Calculated properties

SrCd [Pm-3m]
functional: PBEsol
remark: doubtful: the differences between the cells may be largely numerical noise or rounding
direction-averaged ωp: 4.852 eV
direction-averaged ρλ: 14.75 10⁻¹⁶ Ω m²

CsCl-type ruthenium monosilicide [Pm-3m]
functional: PBEsol
direction-averaged ωp: 5.695 eV
direction-averaged ρλ: 17.36 10⁻¹⁶ Ω m²